First-principles data

Y2TeS (space group R-3m) was studied in PET-OMat-S (machine-learned potential), where its volume of the unit cell (hexagonal axes) equals 301.1 Å³, its number of formula units Z equals 3 and its volume per atom equals 25.09 Å³. orthorhombic Y11Al20CrO48 (space group No. 22) was studied in r2SCAN, where its volume of the unit cell equals 3437 Å³ and its number of formula units Z equals 4. Ra2CuHgO4 (space group P4/mmm) was studied in r²SCAN+U, where its volume of the unit cell (8 atoms) equals 154.2 Å³ and its volume per atom equals 19.27 Å³. alpha-TeO2 (space group P41212) was studied in PBEsol, where its cell volume V equals 173.1 Å³ and its number of formula units Z equals 4. Within r2SCAN, orthorhombic Sr2Nb2O7 (strontium pyroniobate) (space group No. 36) is found to have a conventional cell volume (Z = 4) of 610.7 Å³. Within r²SCANh, Cs3RuO2 (space group P42/mnm) is found to have a volume of the conventional unit cell of 355.7 Å³ and a number of atoms in the cell of 12. MgAl2Se4 (space group Cccm) was studied in r2SCAN, where its volume of the conventional unit cell equals 663.4 Å³ and its number of formula units Z equals 4. monoclinic Bi16HfZr7O40 (space group No. 8) was studied in r²SCANh, where its unit cell volume equals 1699 Å³ and its number of atoms in the cell equals 128.